cubic SrF2 (space group Fm-3m), -2.4% biaxial strain in the (001) plane by DFT (PBEsol) → density 4.480 g/cm^3, mean nearest-neighbour distance 2.474 angstrom, min. Sr–1NN distance 2.474 angstrom, distance from strontium to the furthest atom in its first coordination sphere 2.474 angstrom, (001) out-of-plane strain 1.906 % [measured: unstrained SrF2 (fluorite, Fm-3m): density = 4.24 g/cm³]